When a substitutional carbon impurity at the silicon site (C_{Si}) in SiB3 (Imma) (8i site at (0.23, 0.25, 0.56)) is calculated with r²SCAN with HSE06 band edges, the zero-phonon line energy E_ZPL for capture of a hole by the defect with charge -1 is 1.70 eV, the lattice relaxation energy for hole capture by the -1 charge state is 0.36 eV, the ⟨ħω⟩ (h⁺ capture, initial q = -1) is 51 meV, the lower bound on the electron–phonon coupling strength (Huang–Rhys S) for hole capture at defect charge -1 is 7.1, the classical barrier for nonradiative hole capture in charge state -1 is 1.22 eV and the PL band maximum ħω_max for radiative capture of a VBM hole in charge state -1 is 1.33 eV.
When RbRh5S8 (C2/m) is calculated with DFT-r2SCAN, the Rb 4p electron count per atom (filled states) is 6.0, the centre of gravity of the occupied Rb 4p states with respect to the top of the valence band is -11.55 eV, the Rh 4d electron count per atom (filled states) is 7.8, the centre of gravity of the occupied Rh 4d states with respect to the top of the valence band is -2.79 eV, the S 3p electron count per atom (filled states) is 4.4 and the centre of gravity of the occupied S 3p states with respect to the top of the valence band is -3.82 eV.
When Ti2Sn3 (Cmce) is calculated with DFT-r2SCAN, the ρλ product along the least favorable axis is 56.6 ×10⁻¹⁶ Ω m².
When Pd5Zn2P (Pbam) is calculated with DFT-r2SCAN, the unscreened free-carrier plasma energy ħω_p is 3.42 eV, the lowest principal unscreened plasma frequency is 2.71 eV, the −ε1/ε2 at 633 nm is 0.25, the solar energy absorption of an opaque layer is 40 %, the luminous transmittance of a 10 nm thick film is 24 % and the energy width ΔE of the hyperbolic window is 0.00 eV.
We ran DFT-r2SCAN on Sc3Cu2Ga7 (R-3m) and found that its N(EF) is 0.31 per eV per atom.
We ran DFT-r2SCAN on Zr3Co2Sn3 (Cmcm) and found that its cell volume per atom is 19.3 Å³/atom.
We ran DFT-r2SCAN on Zr6CP2 (C2/m) and found that its mean ε2 over 800–2500 nm (interband only, no Drude term) is 28.
We ran DFT-r2SCAN on Y4Rh4Ga (C2/m) and found that its imaginary dielectric function ε2 (interband only) at 3 eV is 14 and its imaginary dielectric function ε2 (interband only) at 5 eV is 6.6.
We ran DFT-r2SCAN on CaGa2As2O7 (R32) and found that its position of the strongest infrared absorption band is 563 cm-1, its maximum IR mode intensity is 1684 km/mol, its infrared intensity sum is 6987 km/mol and its max. polar LO freq. is 979 cm-1.
When Rb2NaRh3F12 (R-3m) is calculated with DFT-r2SCAN, the Rb 4p electron count per atom (filled states) is 6.0, the centre of gravity of the occupied Rb 4p states with respect to the top of the valence band is -9.52 eV, the Rh 4d electron count per atom (filled states) is 7.0, the centre of gravity of the occupied Rh 4d states with respect to the top of the valence band is -2.13 eV, the F 2p electron count per atom (filled states) is 5.6 and the centre of gravity of the occupied F 2p states with respect to the top of the valence band is -4.39 eV.
When Na3Sc2PaSe6 (C2/m) is calculated with DFT-r2SCAN, the magnitude of ms(Sc) with SOC is 0.18 Bohr magnetons and the magnitude of ms(Pa) with SOC is 1.00 Bohr magnetons.
We ran DFT-HSE06 on a vacancy of O next to interstitial H in HfO2 (Pca21) (remark: the atom fills the vacancy) and found that its (+/3+) level relative to the valence band maximum is 2.39 eV, its (+/3+) level's depth below the conduction band minimum is 3.70 eV, its (-/+) level relative to the valence band maximum is 5.04 eV and its (-/+) level's depth below the conduction band minimum is 1.04 eV.
We ran DFT-HSE06 on K2S (P63/mmc) and found that its calculated smallest valence-to-conduction band separation at the same k-point is 3.24 eV and its calculated Eg (with SOC) is 3.24 eV.
We ran DFT-r2SCAN on a neutral vacancy on the aluminum sublattice (V_{Al}) (site 5 of 5) in Al5As2Sb3 (Cm) (70-site supercell) and found that its avg. 1NN radial relaxation around the defect (+ outward, − inward) is -0.236 angstrom and its maximum atomic displacement in the host lattice is 0.488 angstrom.
We ran DFT-r2SCAN on PtSi(001)/Si(001) junction with Zr replacing Pt at the interface (0.84×10¹⁴ cm⁻²) (remark: an idealized interface; this method failed its lab check) and found that its energy of an interstitial in bulk Si relative to the main interface site is 4.16 eV, its relative total energy with the impurity replacing an interfacial Pt atom, main interface site as zero is 0.85 eV, its energy of the impurity replacing Pt in the third atomic layer of PtSi with respect to the main interface site is 0.30 eV, its site energy w.r.t. the main interface site (substituting for Pt, 4th PtSi atomic layer) is 0.00 eV and its energy for Pt-site substitution in the PtSi interior with respect to the main interfacial site is 1.61 eV.
We ran DFT-r2SCAN on Y3Zn9In2 (Immm) and found that its principal EFG component Vzz at the In site is -7.36 ×10²¹ V/m², its EFG asymmetry (In) is 0.69, its magnitude of the In quadrupole coupling constant is 137 MHz and its maximum indium nuclear quadrupole resonance (NQR) frequency is 22.0 MHz.